Simulation summary

chalcopyrite CdSiAs$_2$ by r2SCAN+rVV10 -> total magnetic moment 0.00 μB per formula unit